Computed values

Calculations on Cl2I2Ti (Cmmm, no. 65) with PET-OMat-S+D3(BJ) (machine-learned potential) yield a unit-cell volume of 290.7 Å³ and a number of atoms in the cell of 10.
Calculations on KBa4As3O (I4/mcm) with r²SCAN+rVV10 yield a unit-cell volume of 1113 Å³, a number of atoms in the cell of 36 and a volume per atom of 30.91 Å³.
Calculations on InS2Ta (P-6m2, no. 187) with SevenNet-0 (machine-learned potential) yield a unit-cell volume of 86.38 Å³ and a number of atoms in the cell of 4.
Calculations on B2GeO6Zn (R-3, no. 148) with TM yield a unit-cell volume (hexagonal axes) of 264.5 Å³, a number of atoms in the cell of 30 and a volume per atom of 8.818 Å³.
Calculations on C26H16N4O4 (P-1, no. 2) with r²SCAN+rVV10 yield a unit-cell volume of 459.5 Å³ and a number of formula units Z of 1.
Calculations on BrClLi2 (R-3m, no. 166) with BEEF-vdW yield a unit-cell volume (hexagonal axes) of 226.9 Å³ and a number of atoms in the cell of 12.
With r2SCAN, we obtain for As2NdNiRu (P4/nmm, no. 129) a unit-cell volume (10 atoms) of 171.2 Å³ and a volume per atom of 17.12 Å³.
Calculations on titanium monoarsenide (Fm-3m, no. 225) with r2SCAN yield a unit-cell volume of 138.4 Å³ and a number of formula units Z of 4.
With PET-MAD-S 1.6 (machine-learned potential), we obtain for BiCl4Tl (Cmmm, no. 65) a unit-cell volume of 430.1 Å³, a number of formula units Z of 2 and a volume per atom of 35.84 Å³.
Calculations on In4SbP3 (Cm) with PET-MAD-S 1.6 (machine-learned potential) yield a unit-cell volume of 445.4 Å³ and a number of atoms in the cell of 16.
Calculations on Zr2TiN3 (Immm) with HISS yield a unit-cell volume (12 atoms) of 132.4 Å³.
With MACE-MPA-0 (machine-learned potential), we obtain for CuPtScZn (F-43m, no. 216) a unit-cell volume (Z = 4) of 251.0 Å³.
With PBE+U, we obtain for Ga2Lu2Mn2O9 (Pbam, no. 55) a unit-cell volume (30 atoms) of 390.0 Å³.
With r2SCAN, we obtain for Sr2FeTiO6 (C2/m) a unit-cell volume (40 atoms) of 493.6 Å³.
With r2SCAN, we obtain for IrCu2 (P-3m1) a unit-cell volume of 37.97 Å³ and a number of formula units Z of 1.
With r2SCAN, we obtain for Cs4Pb4Sn5 (I4mm, no. 107) a unit-cell volume of 1220 Å³, a number of atoms in the cell of 26 and a volume per atom of 46.92 Å³.
Calculations on C10H10AuN2S8 (P-1, no. 2) with PET-OMAD-S+D3(BJ) (machine-learned potential) yield a unit-cell volume of 745.6 Å³ and a number of formula units Z of 2.
Calculations on GeIn2O7Si (Cm, no. 8) with PBEsol yield a unit-cell volume (Z = 2) of 272.6 Å³ and a volume per atom of 12.39 Å³.
Calculations on monoclinic europium(III) molybdate with r²SCAN+U yield a unit-cell volume (68 atoms) of 942.5 Å³ and a volume per atom of 13.86 Å³.
With r2SCAN, we obtain for As6In7N (R3m, no. 160) a unit-cell volume (hexagonal axes, 42 atoms) of 1116 Å³.
Calculations on AgHgTe2Tl (I-4m2, no. 119) with r²SCAN+rVV10 yield a unit-cell volume of 293.2 Å³, a number of formula units Z of 2 and a volume per atom of 29.32 Å³.
Calculations on CoRh (P-3m1, no. 164) with PET-OMat-S (machine-learned potential) yield a unit-cell volume of 50.76 Å³, a number of formula units Z of 2 and a volume per atom of 12.69 Å³.
With r²SCAN+rVV10, we obtain for Ho2AlS (Cmcm) a unit-cell volume (16 atoms) of 354.4 Å³.
With r²SCAN+rVV10, we obtain for RbAs (P212121) a unit-cell volume (Z = 8) of 540.6 Å³.